DFT results

r2SCAN run on GaRuSc [P-62m, #189] finished: unscreened Drude plasma frequency ħω_p = 2.48 eV, minimum principal-axis bare plasma energy ħω_p,min = 2.05 eV, energy of the lowest-lying plasmon = 14.65 eV, total solar absorptance of an opaque surface = 48 %, visible light transmittance of a 10 nm film = 21 %, hyperbolic window width = 0.00 eV
r2SCAN run on ZnRu3 [P-6m2, #187] finished: unscreened Drude plasma frequency ħω_p = 5.85 eV, minimum principal-axis bare plasma energy ħω_p,min = 3.43 eV, energy of the lowest-lying plasmon = 11.69 eV, plasmonic quality factor −ε1/ε2 at 633 nm = 0.25, total solar absorptance of an opaque surface = 30 %, visible light transmittance of a 10 nm film = 8 %
r2SCAN run on Zn2Cu4La [I4/mmm, #139] finished: unscreened Drude plasma frequency ħω_p = 4.96 eV, minimum principal-axis bare plasma energy ħω_p,min = 4.75 eV, energy of the lowest-lying plasmon = 12.74 eV, plasmonic quality factor −ε1/ε2 at 633 nm = 0.39, total solar absorptance of an opaque surface = 36 %, visible light transmittance of a 10 nm film = 26 %
r2SCAN run on Al4Zn9Ba [I4/mcm, #140] finished: unscreened Drude plasma frequency ħω_p = 4.54 eV, minimum principal-axis bare plasma energy ħω_p,min = 4.33 eV, energy of the lowest-lying plasmon = 12.32 eV, plasmonic quality factor −ε1/ε2 at 633 nm = 0.57, total solar absorptance of an opaque surface = 24 %, visible light transmittance of a 10 nm film = 14 %
r2SCAN run on Pd2LaB2C [I4/mmm, #139] finished: unscreened Drude plasma frequency ħω_p = 4.81 eV, minimum principal-axis bare plasma energy ħω_p,min = 4.25 eV, energy of the lowest-lying plasmon = 12.22 eV, total solar absorptance of an opaque surface = 49 %, hyperbolic window width = 0.19 eV
r2SCAN run on Sn3Pt4Sr2Sb [P-4m2, #115] finished: unscreened Drude plasma frequency ħω_p = 4.42 eV, minimum principal-axis bare plasma energy ħω_p,min = 2.06 eV, energy of the lowest-lying plasmon = 11.84 eV, plasmonic quality factor −ε1/ε2 at 633 nm = 0.64, total solar absorptance of an opaque surface = 37 %, visible light transmittance of a 10 nm film = 36 %
r2SCAN run on Pt6TaMg [P4/mmm, #123] finished: unscreened Drude plasma frequency ħω_p = 3.47 eV, total solar absorptance of an opaque surface = 41 %, visible light transmittance of a 10 nm film = 13 %, ⟨ε2^inter⟩ (800–2500 nm) = 30
r2SCAN run on TiNbSi2P2 [P4mm] finished: unscreened Drude plasma frequency ħω_p = 3.66 eV, minimum principal-axis bare plasma energy ħω_p,min = 2.00 eV, energy of the lowest-lying plasmon = 20.01 eV, total solar absorptance of an opaque surface = 51 %, visible light transmittance of a 10 nm film = 21 %, hyperbolic window width = 0.17 eV
r2SCAN run on Mg8RhAu2 [C2/m] finished: unscreened Drude plasma frequency ħω_p = 5.73 eV, minimum principal-axis bare plasma energy ħω_p,min = 4.84 eV, energy of the lowest-lying plasmon = 10.72 eV, plasmonic quality factor −ε1/ε2 at 633 nm = 0.58, total solar absorptance of an opaque surface = 25 %, visible light transmittance of a 10 nm film = 24 %
r2SCAN run on CuTaHf [P4/nmm, #129] finished: unscreened Drude plasma frequency ħω_p = 5.15 eV, minimum principal-axis bare plasma energy ħω_p,min = 3.32 eV, energy of the lowest-lying plasmon = 19.10 eV, total solar absorptance of an opaque surface = 43 %, visible light transmittance of a 10 nm film = 20 %, hyperbolic window width = 0.00 eV
r2SCAN run on Zn2Ni6Zr3 [Im-3m, #229] finished: unscreened Drude plasma frequency ħω_p = 2.25 eV, energy of the lowest-lying plasmon = 14.81 eV, plasmonic quality factor −ε1/ε2 at 633 nm = 0.29, total solar absorptance of an opaque surface = 36 %, visible light transmittance of a 10 nm film = 17 %, ⟨ε2^inter⟩ (800–2500 nm) = 58
r2SCAN run on Au2Pd2Sr3Ge4 [Immm, #71] finished: unscreened Drude plasma frequency ħω_p = 4.03 eV, minimum principal-axis bare plasma energy ħω_p,min = 3.73 eV, energy of the lowest-lying plasmon = 12.64 eV, plasmonic quality factor −ε1/ε2 at 633 nm = 0.35, total solar absorptance of an opaque surface = 42 %
r2SCAN run on Sn4AuCu3La2 [P-4m2, #115] finished: unscreened Drude plasma frequency ħω_p = 4.16 eV, minimum principal-axis bare plasma energy ħω_p,min = 3.65 eV, energy of the lowest-lying plasmon = 12.92 eV, plasmonic quality factor −ε1/ε2 at 633 nm = 0.04, total solar absorptance of an opaque surface = 41 %, visible light transmittance of a 10 nm film = 24 %
r2SCAN run on Pt2Rh2Mo [C2/m, #12] finished: unscreened Drude plasma frequency ħω_p = 4.93 eV, minimum principal-axis bare plasma energy ħω_p,min = 4.52 eV, plasmonic quality factor −ε1/ε2 at 633 nm = 0.32, total solar absorptance of an opaque surface = 27 %, visible light transmittance of a 10 nm film = 8 %, hyperbolic window width = 0.00 eV
r2SCAN run on RuNi2MgC [P4/mmm, #123] finished: unscreened Drude plasma frequency ħω_p = 1.56 eV, minimum principal-axis bare plasma energy ħω_p,min = 1.39 eV, energy of the lowest-lying plasmon = 16.39 eV, plasmonic quality factor −ε1/ε2 at 633 nm = 0.23, total solar absorptance of an opaque surface = 43 %, visible light transmittance of a 10 nm film = 26 %
r2SCAN run on ZnPdRhY [F-43m, #216] finished: unscreened Drude plasma frequency ħω_p = 4.45 eV, energy of the lowest-lying plasmon = 13.17 eV, plasmonic quality factor −ε1/ε2 at 633 nm = 0.37, total solar absorptance of an opaque surface = 38 %, visible light transmittance of a 10 nm film = 31 %, ⟨ε2^inter⟩ (800–2500 nm) = 33
r2SCAN run on Sc6As2Se3S [C2/m, #12] finished: unscreened Drude plasma frequency ħω_p = 3.41 eV, minimum principal-axis bare plasma energy ħω_p,min = 2.83 eV, energy of the lowest-lying plasmon = 18.22 eV, total solar absorptance of an opaque surface = 54 %, visible light transmittance of a 10 nm film = 63 %, hyperbolic window width = 0.00 eV
r2SCAN run on LaSi2 [P6/mmm] finished: unscreened Drude plasma frequency ħω_p = 6.14 eV, minimum principal-axis bare plasma energy ħω_p,min = 4.27 eV, energy of the lowest-lying plasmon = 13.94 eV, plasmonic quality factor −ε1/ε2 at 633 nm = 0.73, total solar absorptance of an opaque surface = 35 %, visible light transmittance of a 10 nm film = 31 %
r2SCAN run on cubic perovskite NbSrO3 finished: unscreened Drude plasma frequency ħω_p = 4.81 eV, energy of the lowest-lying plasmon = 2.24 eV, transparency window width above the plasmon energy = 0.51 eV, plasmonic quality factor −ε1/ε2 at 633 nm = 5.3, total solar absorptance of an opaque surface = 34 %, visible light transmittance of a 10 nm film = 97 %
r2SCAN run on Zn3Au2Pd [P4/mmm, #123] finished: unscreened Drude plasma frequency ħω_p = 8.46 eV, minimum principal-axis bare plasma energy ħω_p,min = 7.75 eV, energy of the lowest-lying plasmon = 11.79 eV, plasmonic quality factor −ε1/ε2 at 633 nm = 4.7, total solar absorptance of an opaque surface = 18 %, visible light transmittance of a 10 nm film = 54 %
r2SCAN run on Zn2CuBa2 [C2/m, #12] finished: unscreened Drude plasma frequency ħω_p = 2.82 eV, minimum principal-axis bare plasma energy ħω_p,min = 2.31 eV, energy of the lowest-lying plasmon = 7.62 eV, plasmonic quality factor −ε1/ε2 at 633 nm = 1.1, total solar absorptance of an opaque surface = 33 %, visible light transmittance of a 10 nm film = 45 %
r2SCAN run on Sc5ON4 [Immm, #71] finished: unscreened Drude plasma frequency ħω_p = 4.12 eV, minimum principal-axis bare plasma energy ħω_p,min = 3.60 eV, energy of the lowest-lying plasmon = 1.70 eV, interband absorption onset energy = 2.88 eV, transparency window width above the plasmon energy = 1.18 eV, total solar absorptance of an opaque surface = 56 %
r2SCAN run on In2Pd2Mg7 [Immm, #71] finished: unscreened Drude plasma frequency ħω_p = 6.17 eV, minimum principal-axis bare plasma energy ħω_p,min = 5.74 eV, energy of the lowest-lying plasmon = 11.84 eV, plasmonic quality factor −ε1/ε2 at 633 nm = 0.26, total solar absorptance of an opaque surface = 27 %, visible light transmittance of a 10 nm film = 16 %
r2SCAN run on CaRh6Si4 [P-6m2] finished: unscreened Drude plasma frequency ħω_p = 3.38 eV, minimum principal-axis bare plasma energy ħω_p,min = 3.32 eV, energy of the lowest-lying plasmon = 19.62 eV, total solar absorptance of an opaque surface = 46 %, visible light transmittance of a 10 nm film = 22 %, hyperbolic window width = 0.00 eV
r2SCAN run on AgNiSc3 [Fmmm, #69] finished: unscreened Drude plasma frequency ħω_p = 2.94 eV, minimum principal-axis bare plasma energy ħω_p,min = 2.26 eV, energy of the lowest-lying plasmon = 12.37 eV, plasmonic quality factor −ε1/ε2 at 633 nm = 0.35, total solar absorptance of an opaque surface = 42 %, visible light transmittance of a 10 nm film = 39 %
r2SCAN run on RhNi2Sr [R-3m, #166] finished: unscreened Drude plasma frequency ħω_p = 3.18 eV, minimum principal-axis bare plasma energy ħω_p,min = 1.50 eV, energy of the lowest-lying plasmon = 7.37 eV, plasmonic quality factor −ε1/ε2 at 633 nm = 0.44, total solar absorptance of an opaque surface = 42 %
r2SCAN run on Ga3Zn2Mg [R-3m, #166] finished: unscreened Drude plasma frequency ħω_p = 7.49 eV, minimum principal-axis bare plasma energy ħω_p,min = 5.63 eV, energy of the lowest-lying plasmon = 13.25 eV, plasmonic quality factor −ε1/ε2 at 633 nm = 1.5, total solar absorptance of an opaque surface = 16 %, visible light transmittance of a 10 nm film = 12 %
r2SCAN run on ZnAuCu2Mg2Sc2 [P-4m2, #115] finished: unscreened Drude plasma frequency ħω_p = 5.16 eV, energy of the lowest-lying plasmon = 12.68 eV, plasmonic quality factor −ε1/ε2 at 633 nm = 0.81, total solar absorptance of an opaque surface = 34 %, visible light transmittance of a 10 nm film = 47 %, hyperbolic window width = 0.00 eV
r2SCAN run on In2Au8Mg [Immm, #71] finished: unscreened Drude plasma frequency ħω_p = 6.64 eV, minimum principal-axis bare plasma energy ħω_p,min = 6.03 eV, plasmonic quality factor −ε1/ε2 at 633 nm = 1.7, total solar absorptance of an opaque surface = 21 %, visible light transmittance of a 10 nm film = 35 %, hyperbolic window width = 0.00 eV
r2SCAN run on GaZn15 [P-6m2, #187] finished: unscreened Drude plasma frequency ħω_p = 7.91 eV, minimum principal-axis bare plasma energy ħω_p,min = 7.43 eV, energy of the lowest-lying plasmon = 12.86 eV, plasmonic quality factor −ε1/ε2 at 633 nm = 0.32, total solar absorptance of an opaque surface = 23 %, visible light transmittance of a 10 nm film = 6 %
r2SCAN run on Al2RuFe [P4/mmm, #123] finished: unscreened Drude plasma frequency ħω_p = 3.35 eV, energy of the lowest-lying plasmon = 20.99 eV, plasmonic quality factor −ε1/ε2 at 633 nm = 0.22, total solar absorptance of an opaque surface = 41 %, visible light transmittance of a 10 nm film = 27 %, ⟨ε2^inter⟩ (800–2500 nm) = 37
r2SCAN run on Rh3Ni3Cr2 [Pmmm, #47] finished: unscreened Drude plasma frequency ħω_p = 4.84 eV, minimum principal-axis bare plasma energy ħω_p,min = 4.21 eV, energy of the lowest-lying plasmon = 23.09 eV, plasmonic quality factor −ε1/ε2 at 633 nm = 0.07, total solar absorptance of an opaque surface = 31 %, visible light transmittance of a 10 nm film = 9 %